{"formula": "ordered HgSn2Te0.5S0.5Se2", "sg": "Cmmm", "xc": "PBEsol", "conventional cell volume [Å³]": 609.2, "number of atoms in the cell": 24}
{"formula": "Sc5Ru4In", "sg": "P4/mmm", "xc": "r2SCAN", "conventional cell volume (10 atoms) [Å³]": 175.3}